Computed values

r2SCAN+rVV10 gives monoclinic Ba3Se4I2 [C2/c] an energy above hull of 0.0 meV/atom, a cohesive energy of 4.07 eV/atom, a density of 5.05 g/cm³ and a formation energy with spin-orbit coupling of -1.794 eV/atom.
r2SCAN+rVV10 predicts that CsSrHoCl6 [P312] (remark: 4f levels left out) has an energy above hull of 63 meV/atom and a density of 3.03 g/cm³.
r2SCAN+rVV10 predicts that Sb3O6TeCl [Cm] has an energy above hull of 78 meV/atom, a cohesive energy of 3.97 eV/atom, a density of 4.21 g/cm³ and a formation energy with spin-orbit coupling of -1.291 eV/atom.
r2SCAN+rVV10 gives monoclinic MgSn2Se4 [C2/m] an energy above hull of 95 meV/atom, a cohesive energy of 3.45 eV/atom, a density of 5.48 g/cm³ and a formation energy with spin-orbit coupling of -0.647 eV/atom.
r2SCAN+rVV10 predicts that orthorhombic Cs2HgTiS4 [Fddd] has an energy above hull of 11 meV/atom, a cohesive energy of 3.73 eV/atom, a density of 4.19 g/cm³ and a formation energy with spin-orbit coupling of -1.300 eV/atom.
r2SCAN gives Rb2BaPuO5 [Immm] an energy above hull of 17 meV/atom, a cohesive energy of 4.87 eV/atom, a density of 6.07 g/cm³ and a formation energy with spin-orbit coupling of -2.596 eV/atom.
r2SCAN+rVV10 gives monoclinic RbKBe2Cl6 [C2/c] an energy above hull of 63 meV/atom, a cohesive energy of 3.68 eV/atom and a density of 2.08 g/cm³.
r2SCAN gives monoclinic SrCu2F6 [C2/m] an energy above hull of 41 meV/atom, a cohesive energy of 4.26 eV/atom and a density of 4.24 g/cm³.